Calculated properties

* tetragonal AgCuHgGeSe₄ (#82): DFT-PBEsol V/N 24 A^3/atom
* tetragonal Y₃NiSb₃ (#129): DFT-PBEsol rigidity modulus 38 GPa, modulus of elasticity in tension 97 GPa
* P63/mmc Mg(10-11) on I41/amd Sn(100): r2SCAN+rVV10 work of separation W_sep 1.39 J/m2, shortest nearest-neighbor distance across the interface 2.96 angstrom, contact potential difference Φ(Mg) − Φ(Sn) -0.233 eV
* tetragonal TaMoFe₄GaGe (#123): DFT (r2SCAN) ΔH_f 0.0 eV/atom
* tetragonal MgV₂Pt₉ (#123): DFT (r2SCAN) normalized volume derivative of the magnetic moment, (V/M)(dM/dV) 1.59, bulk modulus 238 GPa
* rhombohedral Mg₂AlBiO₆ (#146), +1.6% biaxial strain in the (0001) plane, other dimensions held: DFT-PBEsol energy difference ΔE with respect to the unstrained lattice 6.222 meV atom⁻¹, average in-plane stress (tensile positive) 6.098 GPa
* orthorhombic YTi₃Bi₄ (#69): DFT (r2SCAN) electron occupation of the 4d subshell per yttrium atom 2.2, band center ε_4d − E_F of occupied Y states -2.30 eV, electron occupation of the 3d subshell per titanium atom 3.0, band center ε_3d − E_F of occupied Ti states -1.52 eV, electron occupation of the 6s subshell per bismuth atom 1.7, band center ε_6s − E_F of occupied Bi states -11.39 eV
* hexagonal Sc₄P₃Te (#194): DFT (r2SCAN) B_0 93 GPa